formula & symmetry & system & functional & result & measured \\
\hline
tetragonal Ru$_{3}$NbTa$_{2}$ & P4/mmm & - & GGA-PBEsol & elastic tensor component C$_{33}$ 348.5 GPa; elastic tensor component C$_{44}$ 75.93 GPa; direction-averaged Drude plasma frequency 4.640 eV; basal-plane Drude plasma energy ħω_p 4.890 eV; bare c-axis plasma frequency ω$_{p}$,c 4.095 eV; ρ × λ (directional average) 10.79 10⁻¹⁶ Ω m² & - \\
tetragonal CdAu$_{3}$ & I4/mmm & - & r²SCAN & phonon-limited resistivity at 300 K along the most conductive direction (r2SCAN) 5.11 μΩ cm; resistivity anisotropy ρ$_{max}$/ρ$_{min}$ (r2SCAN) 1.15; r2SCAN electron-phonon resistivity at 77 K in the Ziman approximation 1.28 μΩ cm; r2SCAN phonon-limited TCR at 300 K 0.34 % per K; τ$_{Drude}$ (300 K, r2SCAN) 11.1 fs; unscreened plasma frequency ω$_{p}$ from the r²SCAN functional 8.87 eV & - \\
rock-salt LiBr & - & pressurized to 5 GPa & GGA-PBEsol & Hill-averaged shear modulus G$_{H}$ 29.29 GPa; VRH Young's modulus 73.39 GPa; elastic tensor component C$_{11}$ 96.95 GPa; elastic tensor component C$_{12}$ 25.75 GPa; elastic tensor component C$_{44}$ 25.70 GPa & LiBr (Fm-3m) at ambient pressure: C11 = 39.4 GPa (single crystal, 298 K), C12 = 18.8 GPa (single crystal, 298 K); LiBr (NaCl structure, Fm-3m) at ambient pressure: Young's modulus = 37.67 GPa (polycrystal, 298 K, Voigt-Reuss-Hill average of single-crystal constants, from single-crystal elastic constants); LiBr (rock salt, Fm-3m) at ambient pressure: shear modulus = 15.06 GPa (295 K, Hill average of single-crystal elastic constants, ultrasonic pulse), C44 = 19.1 GPa (single crystal) \\
tetragonal RbCs$_{2}$Br$_{3}$ & I4/mmm & - & GGA-PBE & static dielectric constant ε$_{0}$ 6.4 & - \\
LiSbO3 & R3c & - & HSE06 & calculated band gap 3.88 eV & - \\
cubic Mg$_{4}$Se$_{3}$S & Pm$\bar{3}$m & - & HSE06 & calculated E$_{g}$^dir 2.758 eV & - \\
tetragonal BiTh$_{2}$N$_{2}$ & I4/mmm & pressurized to 4 GPa & r²SCAN & density of states within about 0.2 eV of the Fermi energy 0.171 states/eV per atom & - \\
half-Heusler BiPdY & - & - & GGA-PBEsol & compression modulus 88 GPa & - \\